DFT results

At the r2SCAN level, MoWY$_{2}$Si$_{2}$C (Cm, no. 8) (-1% uniaxial strain along [001]) shows a calculated band-gap energy of 0.00 eV.

At the HSE06 level, Y$_{2}$Pr$_{2}$BBr$_{5}$ (C2/m, no. 12) (remark: 4f levels left out) shows a calculated band-gap energy of 0.00 eV.

According to r2SCAN, Pd$_{2}$CaAs$_{2}$ (I4/mmm, no. 139) has a calculated band-gap energy of 0.00 eV. When Pd2CaAs2 (I4/mmm) is measured, the band gap is 0 eV (ThCr2Si2 type, collapsed tetragonal, a metal, no gap).

At the HSE06 level, RhZnY$_{2}$O$_{6}$ (P2$_{1}$/c, no. 14) shows a calculated band-gap energy of 1.59 eV.

According to M06-HF, Cd$_{2}$Zn$_{2}$Se$_{3}$Te (Pm, no. 6) has a calculated band-gap energy of 6.29 eV.

According to r2SCAN, Sc$_{4}$BS$_{3}$ (R$\bar{3}$m, no. 166) has a calculated band-gap energy of 0.00 eV.

According to HSE12s, FeRbSe$_{2}$ (C2/c, no. 15) (-0.8% biaxial strain in the (010) plane) has a calculated band-gap energy of 2.37 eV.

According to r2SCAN, Sn$_{4}$Ga$_{2}$Mn$_{6}$La (P6/mmm, no. 191) has a calculated band-gap energy of 0.00 eV.

According to HISS, pyrite-type GeO$_{2}$ has a calculated band-gap energy of 4.36 eV. In experiments on GeO2 (rutile, P42/mnm), the optical gap is 5.35 eV (direct-allowed transition).

According to HSE06, Al$_{2}$V$_{5}$C$_{3}$ (R$\bar{3}$m, no. 166) (+4.5% shear strain between [1-100] and [11-20]) has a calculated band-gap energy of 0.00 eV.

At the r2SCAN level, Zn$_{5}$Cu (Pmma, no. 51) shows a calculated band-gap energy of 0.00 eV.

At the HSE06+D3 level, Pt$_{3}$Zr$_{2}$SSe$_{9}$ (Cm, no. 8) shows a calculated band-gap energy of 1.00 eV.

At the r2SCAN+rVV10 level, K3SnAs3 (Cm) shows a calculated band-gap energy of 0.00 eV.

According to HSE06, wurtzite-kesterite SnZnAg$_{2}$S$_{4}$ has a calculated band-gap energy of 1.82 eV.

According to HSE06, HgCu$_{2}$GeSeS$_{3}$ (Cm, no. 8) has a calculated band-gap energy of 0.98 eV.

According to HSE06, Ni4As3SeS4 (R3) has a calculated band-gap energy of 0.00 eV.

According to LC-ωPBE, Hf$_{2}$GePtS$_{8}$ (C2/m, no. 12) (on the lattice of Hf2SnPtS8) has a calculated band-gap energy of 5.68 eV.

According to HSE06, Nb$_{6}$CN$_{5}$ (P$\bar{3}$m1, no. 164) has a calculated band-gap energy of 0.00 eV.

According to HSE06, TiAc$_{2}$O$_{5}$ (Pna2$_{1}$, no. 33) has a calculated band-gap energy of 5.21 eV.

According to r2SCAN, Mo$_{2}$Tl$_{2}$O$_{7}$ (P$\bar{1}$, no. 2) has a calculated band-gap energy of 2.99 eV.

At the LDA level, WMo$_{3}$Te$_{2}$S$_{2}$Se$_{4}$ (Pm, no. 6) (2 + 2 superlattice) shows a calculated band-gap energy of 0.56 eV.

According to HSE06, Bi$_{3}$Ag$_{25}$O$_{18}$ (P$\bar{3}$, no. 147) has a calculated band-gap energy of 1.10 eV.

According to PBEsol, Cd2Hg2Zn4SeS7 (Pm) (+3% shear strain between [010] and [001]) has a calculated band-gap energy of 0.63 eV.

According to HSE06, C$_{12}$H$_{12}$NaO$_{12}$Sm (C222$_{1}$, no. 20) (remark: 4f levels left out) has a calculated band-gap energy of 3.78 eV.